Simulation summary

## CaVTeO6 (P-31c)
DFT-r2SCAN results
sizes of spin moments (with spin-orbit coupling, V): 0.77 μB

## orthorhombic RuB2, (100) plane strained biaxially by +1%
DFT-r2SCAN results
lowest optical phonon at the zone centre (negative if imaginary): 139.1 cm⁻¹